Compound & Space group & Method & Result \\
\hline
Be8Hf9Te8 & #164 & r2SCAN+rVV10 & unit-cell volume 517.0 Å³; number of atoms in the cell 25 \\
A15 Nb3Ge & - & MS-B86bl & unit-cell volume 135.3 Å³; number of atoms in the cell 8 \\
Zn2CoSe3·8H2O & P21 & r2SCAN+rVV10 & unit-cell volume (Z = 2) 706.8 Å³; volume per atom 11.78 Å³ \\
BeZnSnSiAs4 & #82 & PBEsol & unit-cell volume (Z = 2) 347.3 Å³; volume per atom 21.71 Å³ \\